LaPd2Al (space group Pmmn) was studied in r²SCAN, where its cell volume V equals 168.7 Å³, its number of formula units Z equals 2 and its volume per atom equals 21.08 Å³.

In4AsSb3 (space group I-42m) was studied in HSE06, where its cell volume V equals 531.3 Å³ and its number of formula units Z equals 2.

ZrY3O (space group Pm-3m) was studied in LDA, where its cell volume V (Z = 1) equals 105.1 Å³.

Within r²SCAN, SrCuAgSiSSe3 (space group P1) is found to have a cell volume V of 185.8 Å³ and a number of atoms in the cell of 8.

SnFe3Si (space group Pm) was studied in r²SCAN, where its cell volume V equals 1275 Å³ and its number of formula units Z equals 16.

PbCaSr2Te4 (space group P2/m) was studied in r²SCAN, where its cell volume V (8 atoms) equals 286.6 Å³.

Within PBEsol+D3(BJ), In4AlP3Sb2 (space group Cm) is found to have a cell volume V of 541.9 Å³ and a number of formula units Z of 2.

Np2AcF11 (space group Ibam) was studied in r2SCAN+U, where its cell volume V equals 1061 Å³ and its number of atoms in the cell equals 56.

Within HSE06, Lu4Sr3O9 (space group C2/m) is found to have a cell volume V (32 atoms) of 467.2 Å³.

Within r²SCAN, ZrAlLaO5 (space group Pbam) is found to have a cell volume V of 412.5 Å³ and a number of formula units Z of 4.

Within r²SCAN, Sn3InNb12 (space group Pmmm) is found to have a cell volume V of 298.7 Å³ and a number of atoms in the cell of 16.

Within PET-OMat-S (machine-learned potential), pseudobrookite-type TiGa2O5 is found to have a cell volume V (32 atoms) of 369.9 Å³ and a volume per atom of 11.56 Å³.